* sodium strontium bismuth oxide NaSr3BiO6 (R-3c, rhombohedral): r2SCAN 298 K rms displacement ⟨u_c²⟩^(1/2) of oxygen atoms 0.089 Å, root-mean-square displacement of oxygen perpendicular to the c axis at 298 K 0.098 Å
* Sr2CaBN3 (P4/mmm, tetragonal): r2SCAN 298 K rms displacement ⟨u_c²⟩^(1/2) of nitrogen atoms 0.137 Å, root-mean-square displacement of nitrogen perpendicular to the c axis at 298 K 0.114 Å
* AmAsO4 (I41/a, tetragonal): r2SCAN 298 K rms displacement ⟨u_c²⟩^(1/2) of americium atoms 0.064 Å, root-mean-square displacement of americium perpendicular to the c axis at 298 K 0.069 Å, 298 K rms displacement ⟨u_c²⟩^(1/2) of arsenic atoms 0.065 Å, root-mean-square displacement of arsenic perpendicular to the c axis at 298 K 0.058 Å, 298 K rms displacement ⟨u_c²⟩^(1/2) of oxygen atoms 0.083 Å, root-mean-square displacement of oxygen perpendicular to the c axis at 298 K 0.083 Å
* calcium molybdenum oxide Ca3MoO6 (R-3, rhombohedral): r2SCAN 298 K rms displacement ⟨u_c²⟩^(1/2) of calcium atoms 0.083 Å, root-mean-square displacement of calcium perpendicular to the c axis at 298 K 0.076 Å, 298 K rms displacement ⟨u_c²⟩^(1/2) of molybdenum atoms 0.067 Å, root-mean-square displacement of molybdenum perpendicular to the c axis at 298 K 0.064 Å, 298 K rms displacement ⟨u_c²⟩^(1/2) of oxygen atoms 0.088 Å, root-mean-square displacement of oxygen perpendicular to the c axis at 298 K 0.082 Å
* K2HgCl4·H2O (Pbam, orthorhombic): r2SCAN root-mean-square displacement of oxygen atoms along a at 298 K 0.174 Å, square root of the b-axis mean-square displacement of O at 298 K 0.230 Å, 298 K rms displacement ⟨u_c²⟩^(1/2) of oxygen atoms 0.174 Å, root-mean-square displacement of hydrogen atoms along a at 298 K 0.197 Å, square root of the b-axis mean-square displacement of H at 298 K 0.226 Å, 298 K rms displacement ⟨u_c²⟩^(1/2) of hydrogen atoms 0.227 Å
* ZnGa2GeN4 (I-42m): r2SCAN 298 K rms displacement ⟨u_c²⟩^(1/2) of nitrogen atoms 0.064 Å, root-mean-square displacement of nitrogen perpendicular to the c axis at 298 K 0.062 Å
* SrPO3F (P21/c, monoclinic): r2SCAN root-mean-square displacement of strontium atoms along a at 298 K 0.094 Å, square root of the b-axis mean-square displacement of Sr at 298 K 0.082 Å, 298 K rms displacement ⟨u_c²⟩^(1/2) of strontium atoms 0.091 Å, root-mean-square displacement of phosphorus atoms along a at 298 K 0.080 Å, square root of the b-axis mean-square displacement of P at 298 K 0.078 Å, 298 K rms displacement ⟨u_c²⟩^(1/2) of phosphorus atoms 0.082 Å
* Ag2BeSnS4 (I-42m): r2SCAN 298 K rms displacement ⟨u_c²⟩^(1/2) of silver atoms 0.126 Å, root-mean-square displacement of silver perpendicular to the c axis at 298 K 0.203 Å, 298 K rms displacement ⟨u_c²⟩^(1/2) of beryllium atoms 0.118 Å, root-mean-square displacement of beryllium perpendicular to the c axis at 298 K 0.110 Å, 298 K rms displacement ⟨u_c²⟩^(1/2) of tin atoms 0.105 Å, root-mean-square displacement of tin perpendicular to the c axis at 298 K 0.098 Å